First-principles data

At the r²SCAN level, KSn$_{2}$IrS$_{6}$ (P$\bar{3}$1m) shows a volume of the unit cell of 275.0 Å³ and a number of formula units Z of 1.
At the GGA-PBE level, CrCuInAl (P4mm) (remark: not the ground state) shows a unit-cell volume (Z = 1) of 62.29 Å³.
According to LDA, Ti$_{2}$SiGe (Pmmm) has a unit cell volume of 58.17 Å³ and a number of formula units Z of 1.
According to r²SCAN, bcc Sr has a unit-cell volume (2 atoms) of 111.0 Å³.